Calculated properties

Within rev-vdW-DF2, ZnCuAuRh (Pmmm, #47) is found to have a cell volume of 56.60 Å³, a number of atoms in the cell of 4 and a volume per atom of 14.15 Å³.

Hf3Nb2N6 (P4/mmm) was studied in r2SCAN, where its unit cell volume (Z = 1) equals 130.8 Å³.